the study of doping limits (r²SCAN, against HSE06's band edges) run on orthorhombic Pr₂Ti₃O₈Cl₂ in No. 60 finished: n-type doping limit below the conduction band minimum = -0.18 eV, EF − EV at the p-type doping limit = 1.59 eV
the study of doping limits (r²SCAN, against HSE06's band edges) run on LiCuIn2Se4 in I-4 finished: n-type doping limit below the conduction band minimum = 0.08 eV, EF − EV at the p-type doping limit = 0.24 eV, doping limit (lesser of n-type and p-type) = 0.08 eV